Computed values

Within r2SCAN, Ir4Ni4Rh3 [Immm] is found to have a cell volume V (22 atoms) of 282.3 Å³.

ScRhIrZn [Pmmm] was studied in r2SCAN, where its unit cell volume equals 59.24 Å³ and its number of atoms in the cell equals 4.